Compound  Space group  Theory  Result
Ba6PdAgAu2  #146  DFT-r2SCAN  modulus of rigidity (G) 8.5 GPa; tensile modulus 22.1 GPa; Poisson ratio 0.30; crystallographic density Dx 5.43 g/cc; bulk modulus −V(∂P/∂V) 18.7 GPa; universal anisotropy index (5G_V/GR + KV/KR − 6) 0.24
MgPd2Al5  #71  DFT-r2SCAN  modulus of rigidity (G) 20.1 GPa; tensile modulus 56.2 GPa; Poisson ratio 0.40; crystallographic density Dx 4.52 g/cc; bulk modulus −V(∂P/∂V) 85.7 GPa; universal anisotropy index (5G_V/GR + KV/KR − 6) 39
CuTcO4  #63  r2SCAN+U+rVV10  modulus of rigidity (G) 22 GPa; tensile modulus 58 GPa
Ba8Sb5Te  #82  r2SCAN+rVV10  modulus of rigidity (G) 17.2 GPa; tensile modulus 43.4 GPa; Poisson ratio 0.26; crystallographic density Dx 5.35 g/cc; bulk modulus −V(∂P/∂V) 30.7 GPa; universal anisotropy index (5G_V/GR + KV/KR − 6) 0.36
NaGdS2  R-3m  r2SCAN+rVV10  modulus of rigidity (G) 33 GPa; tensile modulus 82 GPa
BeW2CN2  #160  DFT-r2SCAN  modulus of rigidity (G) 199 GPa; tensile modulus 497 GPa
LaBi2O4Br  P4/mmm  DFT-r2SCAN  modulus of rigidity (G) 34 GPa; tensile modulus 88 GPa
Ge2SeS  #160  r2SCAN+rVV10  modulus of rigidity (G) 22 GPa; tensile modulus 55 GPa
Sc2Ti2O7  #12  DFT-r2SCAN  modulus of rigidity (G) 52 GPa; tensile modulus 139 GPa
Lu2Ni21B6  #225  DFT-r2SCAN  modulus of rigidity (G) 88 GPa; tensile modulus 234 GPa
Cu5Ge2S7  C2  DFT-r2SCAN  modulus of rigidity (G) 35.7 GPa; tensile modulus 93.9 GPa; Poisson ratio 0.32; crystallographic density Dx 4.51 g/cc; bulk modulus −V(∂P/∂V) 84.8 GPa; universal anisotropy index (5G_V/GR + KV/KR − 6) 0.89
Mg2CuIn  #194  DFT-r2SCAN  modulus of rigidity (G) 30.0 GPa; tensile modulus 77.4 GPa; Poisson ratio 0.29; crystallographic density Dx 4.92 g/cc; bulk modulus −V(∂P/∂V) 60.7 GPa; universal anisotropy index (5G_V/GR + KV/KR − 6) 0.55
Ti2Si2AsSe  P4mm  DFT-r2SCAN  modulus of rigidity (G) 85.2 GPa; tensile modulus 208 GPa; Poisson ratio 0.22; crystallographic density Dx 5.32 g/cc; bulk modulus −V(∂P/∂V) 124 GPa; universal anisotropy index (5G_V/GR + KV/KR − 6) 0.23
Ti2PdSn  #139  DFT-r2SCAN  modulus of rigidity (G) 46 GPa
ZrTi2Co2  #139  DFT-r2SCAN  modulus of rigidity (G) 48.1 GPa; tensile modulus 131 GPa; Poisson ratio 0.36; crystallographic density Dx 6.47 g/cc; bulk modulus −V(∂P/∂V) 155 GPa; universal anisotropy index (5G_V/GR + KV/KR − 6) 0.38
AgCuF3  #12  DFT-r2SCAN  modulus of rigidity (G) 14.1 GPa; tensile modulus 39.1 GPa; Poisson ratio 0.38; crystallographic density Dx 5.90 g/cc; bulk modulus −V(∂P/∂V) 26.9 GPa; universal anisotropy index (5G_V/GR + KV/KR − 6) 11
InSbBr6  #5  r2SCAN+rVV10  modulus of rigidity (G) 7.5 GPa; tensile modulus 19.1 GPa; Poisson ratio 0.27; crystallographic density Dx 4.60 g/cc; bulk modulus −V(∂P/∂V) 13.5 GPa; universal anisotropy index (5G_V/GR + KV/KR − 6) 0.54
BaCaSn2Ge2  #164  DFT-r2SCAN  modulus of rigidity (G) 26 GPa; tensile modulus 66 GPa
HgP4  P-3m1  r2SCAN+D4  modulus of rigidity (G) 20 GPa; tensile modulus 50 GPa
Sc3Ni8Au  #160  DFT-r2SCAN  modulus of rigidity (G) 76 GPa; tensile modulus 197 GPa
Chevrel-phase YMo6S8  #148  DFT-r2SCAN  modulus of rigidity (G) 47 GPa; tensile modulus 120 GPa
BaAg2Ge2  #139  DFT-r2SCAN  modulus of rigidity (G) 34.9 GPa; tensile modulus 88.5 GPa; Poisson ratio 0.27; crystallographic density Dx 7.20 g/cc; bulk modulus −V(∂P/∂V) 63.8 GPa; universal anisotropy index (5G_V/GR + KV/KR − 6) 0.28
Ag2TeSe2  #12  r2SCAN+rVV10  modulus of rigidity (G) 10.4 GPa; tensile modulus 29.6 GPa; Poisson ratio 0.42; crystallographic density Dx 6.95 g/cc; bulk modulus −V(∂P/∂V) 58.4 GPa; universal anisotropy index (5G_V/GR + KV/KR − 6) 8.7
Ba6Al5N  #167  DFT-r2SCAN  modulus of rigidity (G) 16.7 GPa; tensile modulus 42.0 GPa; Poisson ratio 0.25; crystallographic density Dx 4.02 g/cc; bulk modulus −V(∂P/∂V) 28.5 GPa; universal anisotropy index (5G_V/GR + KV/KR − 6) 0.22